## GdAl2C2 in No. 164
r²SCAN results
K_0: 153 GPa

## LaPtAl in Pnma
r²SCAN results
crystallographic density D_x: 9.18 g cm⁻³
E_hull (compound itself excluded from the hull): -21 meV/atom
cohesive energy E_c: 5.53 eV/atom
total density of states (TDOS) at E_F: 0.42 per eV per atom

## alpha-quartz SiO2 in P3121
HSE06 results
calculated E_gap: 7.78 eV
observed: band gap 8.9 eV (α-quartz)

## mercury titanate in No. 161
r²SCAN results
hydrostatic piezoelectric coefficient d_h: 26.4 pC/N
minimum principal strain per unit electric field along the polar axis: 5.9 pC/N
maximum shear-mode piezoelectric charge coefficient: 117.8 pC/N
maximum thickness-shear electromechanical coupling coefficient k²: 38.4 %

## ordered Ta0.25Nb0.75 in No. 123
PET-OMat-S (machine-learned potential) results
formation enthalpy: 0.00 eV/atom

## CaTl3 in Pm-3m
PBEsol results
K_0: 40 GPa

## KLiCdSe2 in No. 156
at 0 K, r2SCAN+rVV10 results
max. clamped EO coefficient r_ij: 4.41 pm/V
maximum n³r (clamped): 46.4 pm/V
best-direction ratio of clamped n³r to the dielectric constant along the field: 5.48 pm/V

## KAu2Zn3 in No. 191
r²SCAN results
crystallographic density D_x: 8.59 g cm⁻³
cohesive energy E_c: 2.25 eV/atom
total density of states (TDOS) at E_F: 0.23 per eV per atom

## SrLaNi4P4 in P4/mmm
PBEsol, at 300 K with vibrations results
finite-temperature volume V at 300 K (DFT-PBEsol, vibrations included): 15.23 Å³ per atom

## hexagonal trilithium phosphide, +2% equibiaxial strain in (11-20), other strain components zero
PBEsol results
hole effective mass (harmonic mean over directions): 0.585 m₀
strain-induced change in total energy: 3.243 meV/atom
average in-plane stress (tensile positive): 1.943 GPa

## Ba2CuTeO6 in C2/m
r2SCAN+rVV10 results
crystallographic density D_x: 6.68 g cm⁻³
E_hull (compound itself excluded from the hull): -21 meV/atom
cohesive energy E_c: 4.90 eV/atom

## Fe2OBr4 in No. 12
r2SCAN+rVV10 results
crystallographic density D_x: 3.72 g cm⁻³
E_hull (compound itself excluded from the hull): 86 meV/atom
cohesive energy E_c: 3.50 eV/atom

## KNa2NiSn3 in Cmcm
r2SCAN+rVV10 results
net magnetization: 0.00 μB/atom

## KNa2H3 in C2/m
r2SCAN+rVV10 results
average volume per atom: 16.4 Å³ per atom

## FeCrO3 in No. 14
r2SCAN+U results
formation enthalpy: -2.03 eV/atom

## KNi6N2 in No. 227
r2SCAN+rVV10 results
crystallographic density D_x: 5.94 g cm⁻³
E_hull (compound itself excluded from the hull): 207 meV/atom
cohesive energy E_c: 4.32 eV/atom
total density of states (TDOS) at E_F: 0.21 per eV per atom

## hexagonal zinc metatitanate, (0001) face
the study of adsorption in HSE06+D4 (starting from r2SCAN's structures) results
energy of adsorption of OH from the D4-corrected HSE06 hybrid functional: 2.28 eV

## Bi2SnSe4 in No. 160
r²SCAN results
formation enthalpy: -0.41 eV/atom

## TcMnSn4 in No. 97
r²SCAN results
crystallographic density D_x: 8.61 g cm⁻³
cohesive energy E_c: 3.78 eV/atom
total density of states (TDOS) at E_F: 0.363 per eV per atom

## InGa2AlAs4 in No. 115
PBE+D3 results
average volume per atom: 24.7 Å³ per atom

## rock-salt zirconium(IV) carbide, P = 3 GPa
PET-OMAD-S (machine-learned potential) results
mean linear expansion coefficient α at 300 K: 4.499 ppm/K
Grüneisen γ(300 K): 1.240
observed: ZrC (Fm-3m) at ambient pressure: linear thermal expansion coefficient 6.73 10⁻⁶/K (293 to 1373 K)

## Sc2GaN3 in I4/mmm
PBEsol results
formation enthalpy: -1.41 eV/atom

## wurtzite aluminium arsenide in No. 186, (11-20) face, t_film = 12.0 Å
PBE results
surface electron affinity: 3.84 eV
observed: AlAs (F-43m): surface electron affinity 3.5 eV (300 K)

## Cs2AgPbCl5 in No. 46
r2SCAN, averaged at 300 K results
average effective mass of holes: 3.25 m₀